Computed values

rev-vdW-DF2 gives a 2D form of monoclinic Mo1 S3 Se3 W2 in Cm (1 ML) a cleavage energy of 0.37 J/m².
PET-MAD-S 1.6+D3(BJ) (machine-learned potential) predicts that a 2D form of monoclinic S1 Se1 W1 in C2/m (2-layer stack) has a cleavage energy of 0.48 J/m².
rev-vdW-DF2 gives a 2D form of hexagonal O2 W1 in P6₃/mmc (1 ML) a cleavage energy of 0.31 J/m².
PBE+D3(BJ) predicts that a 2D form of trigonal Pt3 Se8 V1 in P3̄m1 (1 ML) has a cleavage energy of 0.72 J/m².
PBE+D3(BJ) predicts that a 2D form of monoclinic Lu1 Nb1 S6 in Pm (2-layer stack) has a cleavage energy of 0.50 J/m².
SevenNet-l3i5+D3(BJ) (machine-learned potential) gives a sheet of GaTeCl in Pnnm (2 layers) a cleavage energy of 0.23 J/m².
PBE+D3(BJ) predicts that a sheet of Bi3SbTe6 in Cm (1 layer) has a cleavage energy of 0.45 J/m².
PBE+D3(BJ) predicts that a 2D form of monoclinic In1 S1 in C2/m (2-layer stack) has a cleavage energy of 0.56 J/m².